Simulation summary

Formula & Space group & Method & Result \\
\hline
Mg3La3Cu3As5P & P31m & GGA-PBEsol & unit cell volume (Z = 1) 322.4 Å³ \\
TaSiCSn & No. 156 & GGA-PBEsol & unit cell volume (12 atoms) 199.7 Å³ \\
In3AlP4 & Cm & r2SCAN meta-GGA & unit cell volume 388.4 Å³; number of formula units Z 2; volume per atom 24.27 Å³ \\
TiTa8 & No. 139 & PET-OMat-S (machine-learned potential) & volume of the conventional unit cell 326.2 Å³; number of atoms in the cell 18 \\
Mg2PtPd & No. 225 & rSCAN & unit cell volume 248.2 Å³; number of atoms in the cell 16; volume per atom 15.51 Å³ \\
body-centered tetragonal ZnO & - & SevenNet-l3i5+D3(BJ) (machine-learned potential) & unit cell volume 101.7 Å³; number of formula units Z 4; volume per atom 12.71 Å³ \\
CSi3 & No. 5 & PET-MAD-S 1.6 (machine-learned potential) & unit cell volume 236.8 Å³; number of atoms in the cell 16 \\
ordered WS0.75Se1.25 & No. 156 & GFN1-xTB (tight binding) & cell volume V 217.3 Å³; number of atoms in the cell 12 \\
SrFe2O4 & No. 8 & r2SCAN meta-GGA & conventional cell volume 403.2 Å³; number of atoms in the cell 28 \\
NiSe & No. 225 & HSE06 hybrid DFT & unit cell volume (8 atoms) 119.9 Å³ \\
Fe5Ga2Si & No. 59 & r2SCAN meta-GGA & cell volume V 193.9 Å³; number of formula units Z 2 \\
LiLaBeSi & No. 160 & r2SCAN meta-GGA & cell volume (hexagonal axes, Z = 3) 226.4 Å³ \\
Zr2S3Se & No. 12 & PET-MAD-S 1.6+D3(BJ) (machine-learned potential) & unit cell volume 576.7 Å³; number of formula units Z 4 \\
rocksalt GaN & No. 225 & DFT-LDA & unit-cell volume (Z = 4) 74.54 Å³ \\
AgAlTe2 & No. 31 & DFT-LDA & unit cell volume 235.1 Å³; number of formula units Z 2 \\
LiMgScF6 & No. 102 & r2SCAN meta-GGA & conventional cell volume 204.3 Å³; number of formula units Z 2 \\
Au6InSn & No. 123 & MACE-MPA-0 (machine-learned potential) & volume of the unit cell (8 atoms) 154.5 Å³; volume per atom 19.31 Å³ \\
PdAg7 & Fm-3m & r2SCAN meta-GGA & unit cell volume (Z = 4) 541.1 Å³ \\
LaGa2 & No. 191 & DFT-LDA & conventional cell volume (Z = 1) 67.67 Å³ \\
moncheite (PtTe2) & - & PBE+D3(BJ) & unit-cell volume 72.24 Å³; number of atoms in the cell 3 \\
tetragonal SrCuO2 & - & HSE06 hybrid DFT & cell volume V 52.75 Å³; number of formula units Z 1 \\
HgZnSi2As3P & Pc & r²SCANh & cell volume 350.4 Å³; number of formula units Z 2 \\
SrGdF5 & No. 123 & GGA-PBEsol & volume of the unit cell (7 atoms) 92.32 Å³ \\
Rb3AuS & No. 194 & r²SCAN+rVV10 & volume of the conventional unit cell 354.8 Å³; number of atoms in the cell 10 \\
ZrNI & No. 166 & optB88-vdW & volume of the unit cell (hexagonal axes, 18 atoms) 390.2 Å³ \\
Cu2Au4Zn & I4/mmm & r2SCAN meta-GGA & unit cell volume 228.5 Å³; number of formula units Z 2 \\
CuNi5Ag6Al4 & No. 42 & MACE-MPA-0 (machine-learned potential) & unit cell volume 919.7 Å³; number of formula units Z 4 \\
Rb4InGa5 & No. 44 & HSE06 hybrid DFT & unit cell volume 629.9 Å³; number of formula units Z 2; volume per atom 31.49 Å³ \\
vacancy-ordered double perovskite Rb2TeCl6 & No. 225 & PET-OMat-S (machine-learned potential) & unit cell volume 1177 Å³; number of formula units Z 4 \\
LaHfPd4Al2 & P-6m2 & r2SCAN meta-GGA & unit cell volume (8 atoms) 149.9 Å³ \\
Ru3Cu2Co7 & No. 156 & PET-OMat-S (machine-learned potential) & volume of the unit cell (12 atoms) 143.5 Å³ \\
Mg2CdZnTe4 & No. 156 & r2SCAN meta-GGA & cell volume V 262.9 Å³; number of formula units Z 1 \\